Simulation summary

## rhombohedral CdGeIn2O6 (space group R-3)
PET-MAD-S 1.6 (machine-learned potential) results
conventional cell volume (hexagonal axes, 30 atoms): 362.4 Å³

## monoclinic AlF5Pb (space group C2/c)
DFT-r2SCAN results
conventional cell volume: 365.7 Å³
number of atoms in the cell: 28